Simulation summary

## Y₂Pt₄Ga₃Sn in P4̄m2
DFT (r2SCAN) results
reflectance (450 nm): 44 %
reflectance (550 nm): 52 %
reflectance (633 nm): 56 %
reflectance (650 nm): 57 %

## MoP in Pnma
PBEsol+DMFT results
largest lasting moment of a d shell in the paramagnet: 0.091 μB
largest instantaneous moment of a d shell: 1.739 μB
mass enhancement of the quasiparticles: 1.121

## cubic perovskite strontium stannate, -1.5% (111) biaxial strain
DFT (PBEsol) results
remark: doubtful
hole mass (harmonic mean over directions): 1.000 m_e

## SrCuSbOSe2 in P21/m, F on Se's site, site 2e at 0.58 0.25 0.71
r2SCAN with HSE06 band edges results
zero phonon line (hole capture at charge -1): 0.94 eV
relaxation energy (hole capture at charge -1): 0.47 eV
mean phonon energy (hole capture at charge -1): 15 meV
lower bound on the Huang Rhys factor (hole capture at charge -1): 32.4
classical barrier to nonradiative capture (hole capture at charge -1): 0.11 eV
emission peak if radiative (hole capture at charge -1): 0.46 eV

## CoPt₁₂Ga₃ in P4/mmm
DFT (r2SCAN) results
field gradient Vzz (Co): -3.63 ×10²¹ V/m²
field gradient's asymmetry (Co): 0.00
quadrupole coupling size (Co): 36.8 MHz
highest NQR line (Co): 7.89 MHz

## LaPdAuGe₂ in P4/nmm
DFT (r2SCAN) results
volume: 20 Å³ per atom

## MgNb₂Rh₃ in P4/mmm
DFT (PBEsol) results
resistivity times mean free path, ρλ (in the basal plane): 6.801 10⁻¹⁶ Ω m²
resistivity times mean free path, ρλ (along c): 10.88 10⁻¹⁶ Ω m²
Poisson's ratio (Hill average): 0.328
longitudinal speed of sound in a polycrystal: 5.359 km/s
transverse speed of sound in a polycrystal: 2.714 km/s
elastic Debye temperature: 365.8 K

## Rh5Zn4Sn in P4/mmm
DFT (r2SCAN) results
electrons per atom (filled shells, Rh 4d): 8.7
band centre from the Fermi level (filled shells, Rh 4d): -2.25 eV
electrons per atom (filled shells, Zn 3d): 10
band centre from the Fermi level (filled shells, Zn 3d): -6.83 eV
electrons per atom (filled shells, Sn 5s): 1.2
band centre from the Fermi level (filled shells, Sn 5s): -9.19 eV

## α-SnSe in Pnma, +3.6% shear strain between [100] and [010]
hybrid DFT (HSE06) results
computed band gap: 1.1 eV
observed: unstrained SnSe (Pnma): band gap 0.9 eV (indirect)

## MgIr₂Sn in P4/mmm
DFT (r2SCAN) results
states at Fermi level with spin-orbit coupling: 0.32 per eV per atom

## MgSO4·4H2O in P21/c
r2SCAN+rVV10 results
energy above hull: 1 meV/atom
cohesive energy: 4.03 eV/atom
density: 2.10 g/cm³
observed: density 2.007 g/cm³ (starkeyite, calculated from X-ray cell)

## La₂Pt₂Bi in P4/mbm
r2SCAN+rVV10 results
wavelength (dip in reflectance): 560 nm
reflectance (dip in reflectance): 45 %

## amorphous Ba₀.₇Zr₀.₃O₁.₃/GaN insulator-semiconductor interface
dielectric-dependent PBE0 results
remark: a learned potential made the glass
computed insulator gap: 4.883 eV

## BaSm2CoO5 in Immm, (100) surface, ending in BaSm2CoO5 over BaSm2CoO5
r2SCAN+U results
surface energy: 1.3 J/m²

## Ta₃B₂ in P4/mbm
r2SCAN, from the optical spectrum results
plasma energy of the free electrons: 4.76 eV

## La5Ge2As in I4/mcm
DFT (r2SCAN) results
bulk modulus: 45 GPa

## Ca₂ZrTiGe₂O₁₀ in P1̄
DFT (r2SCAN) results
bulk modulus: 118 GPa

## Y₄SnBiSe₂ in P2/m
r2SCAN+rVV10 results
reflectance (450 nm): 38 %
reflectance (550 nm): 37 %
reflectance (633 nm): 35 %
reflectance (650 nm): 34 %

## Ga₂Al₄O₉ in C2/m, temperature: 300
PET-OMAD, anharmonic (SCPH), on a structure that the potential relaxed and DFT didn't results
lowest static frequency in the superlattice at 300 K by SCPH in a learned potential: 86 cm⁻¹
static frequency of the softest mode that doubles the cell at 300 K by SCPH in a learned potential: 86 cm⁻¹
anharmonicity σ, with zero-point motion, at 300 K by SCPH in a learned potential: 0.20
vibrational free energy at 300 K by SCPH in a learned potential: 66.2 meV per atom
temperature from which it is stable by SCPH in a learned potential: 0.0 K
anharmonicity σ, without zero-point motion, at 300 K by SCPH in a learned potential: 0.18

## CuAsO₄ in C2/c
DFT (r2SCAN) results
electrons per atom (filled shells, Cu 3d): 9.0
band centre from the valence band top (filled shells, Cu 3d): -2.61 eV
electrons per atom (filled shells, As 4s): 0.6
band centre from the valence band top (filled shells, As 4s): -8.74 eV
electrons per atom (filled shells, As 4p): 1.2
band centre from the valence band top (filled shells, As 4p): -4.80 eV

## Al(HPO4)(H2PO4)·H2O in P21/c
r2SCAN+rVV10 results
mean electron mass: 0.51 electron masses

## Ti9In3O2 in C2
DFT (r2SCAN) results
electrons per atom (filled shells, Ti 3d): 2.9
band centre from the Fermi level (filled shells, Ti 3d): -1.40 eV
electrons per atom (filled shells, In 5s): 1.2
band centre from the Fermi level (filled shells, In 5s): -6.62 eV
electrons per atom (filled shells, In 5p): 2.7
band centre from the Fermi level (filled shells, In 5p): -2.60 eV

## La₂Pd₆Ge in R3̄m
DFT (r2SCAN) results
computed band gap: 0.0 eV

## Pb₃Sn₃Se₂Te₄ in C2/m, -1.5% (010) biaxial strain
DFT (r2SCAN) results
lattice constant a: 19.32 Å
lattice constant b: 4.512 Å
lattice constant c: 8.875 Å
density: 7.282 g/cm³
mean distance to the nearest neighbour: 3.071 Å
shortest distance from Se to its first shell of neighbours: 2.989 Å

## In₂GaAlP₄ in Amm2, neutral indium-site vacancy, supercell size: 32 atoms, reference: pure elements
PET-OMat-S (machine-learned potential) results
defect formation energy: 4.0 eV

## Ta6VW in I4/mmm
DFT (r2SCAN) results
field gradient Vzz (V): 0.55 ×10²¹ V/m²
field gradient's asymmetry (V): 0.29
quadrupole coupling size (V): 0.695 MHz
highest NQR line (V): 0.148 MHz
field gradient Vzz (W): -4.90 ×10²¹ V/m²
field gradient's asymmetry (W): 0.04

## Pr₂TiO₅ in Pnma, temp. 300 K
DFT (r2SCAN) results
frequency below which heat is carried (50%): 52 cm-1
frequency below which heat is carried (90%): 170 cm-1

## YAlB₂O₆ in R3̄
SevenNet-0 (machine-learned potential) results
remark: without LO-TO splitting
top optical phonon: 1216 cm⁻¹

## La4As2O3S6 in Iba2
DFT (r2SCAN) results
electron Frohlich coupling: 2.09
electron polaron binding: 87 meV
electron polaron mass: 1.4 m_e
hole Frohlich coupling: 2.73
hole polaron binding: 115 meV
hole polaron mass: 2.9 m_e

## Ag2Ga2TeS3 in C2
hybrid DFT (HSE06) results
electronic permittivity: 6.50
refractive index: 2.55
birefringence: 0.093
reflectance below the gap: 0.191
electronic polarisability: 29.1 Å³ per formula unit

## CoPdZn₂ in P4/mmm
DFT (r2SCAN) results
Curie Weiss temperature: 304 K

## Pt₂AuZn₄ in Cmmm
DFT (r2SCAN) results
energy of formation: -0.5 eV per atom